Simulation summary

Q: What does r²SCAN+rVV10 give for Ba2ZnP2 in Ibam, No. 72?
A: The formation enthalpy is -1.1 eV per atom.

Q: What does r²SCAN+rVV10 give for cubic perovskite CsCaCl3 in Pm-3m?
A: The formation enthalpy is -2.7 eV per atom.

Task: estimate the hybrid DFT (HSE06) result for BaAl2Se2S2 in C2, No. 5.
Answer: formation enthalpy -1.6 eV per atom

Task: estimate the r²SCAN+rVV10 result for RbBS4 in C2/c.
Answer: formation enthalpy -0.7 eV per atom

Task: estimate the DFT (PBEsol) result for Pa7Fe in Cmcm.
Answer: formation enthalpy -0.1 eV per atom

Task: estimate the DFT (r2SCAN) result for Na3LiFe4O8 in P4332, No. 212.
Answer: formation enthalpy -1.7 eV per atom

Q: What does DFT (PBEsol) give for Zr2VCN2 in P-3m1, No. 164 (remark: doubtful)?
A: The formation enthalpy is -1.3 eV per atom.

Task: estimate the r²SCAN+rVV10 result for Na2BaO in P4/nmm, No. 129.
Answer: formation enthalpy -1.3 eV per atom